Calculated properties

[r2SCAN+rVV10] RbAgSe4 (space group P212121): isochoric heat capacity CV at T = 50 K = 77.4 J/(mol K), isochoric heat capacity CV at T = 100 K = 117.6 J/(mol K), isochoric heat capacity CV at T = 200 K = 139.2 J/(mol K), isochoric heat capacity CV at T = 298 K = 144.6 J/(mol K), isochoric heat capacity CV at T = 600 K = 148.2 J/(mol K), isochoric heat capacity CV at T = 1000 K = 149.4 J/(mol K)